formula & method & Sommerfeld coefficient [mJ/(mol K²)] \\
\hline
Ag & experiment & 0.67 \\
CeIrSi3 (BaNiSn3 type) & experiment & 120 \\
LuCu2Si2 (polycrystal) & experiment & 2.3 \\
Sc0.756In0.244 (P63/mmc, D0_19, total, including spin-fluctuation enhancement) & experiment & 22.4 \\
Cd & experiment & 0.688 \\
Re (P63/mmc, hcp) & experiment & 2.4 \\
LaRu2 & experiment & 41.7 \\
In & experiment & 1.79 \\
Ga & experiment & 0.64 \\
U (α) & experiment & 10.6 \\
YbFe4Sb12 (polycrystal, filled skutterudite, approximate, fit from 5 to 15 K; rises at lower temperature) & experiment & 75 \\
Sc0.759In0.241 (P63/mmc, DO19, in 9.98 T field, spin fluctuations quenched) & experiment & 10.8 \\
PbMo6S8 (Chevrel) & experiment & 79 \\
Ir (low temperature) & experiment & 3.3 \\
Ti0.601Nb0.359Mn0.040 (Im-3m, bcc, beta-annealed and quenched) & experiment & 8.04 \\
UB12 (cubic UB12 type) & experiment & 20 \\
CaMnO3 & experiment & 1.4 \\
NpRh2Sn (linear fit below 10 K, in antiferromagnetic state) & experiment & 107.2 \\
URu2Si2 (tetragonal, antiferromagnetic state, near the superconducting transition) & experiment & 50 \\
W (from data below 15 K) & experiment & 1.13 \\
Ni (ferromagnetic state, below Curie temperature) & experiment & 7 \\
Li & experiment & 1.65 \\
UCoSn (P-62m, ZrNiAl type, low-temperature C/T, lowest T or extrapolated to 0 K) & experiment & 60.9 \\
W0.85Re0.15 (Im-3m, A2 (bcc)) & experiment & 2.1 \\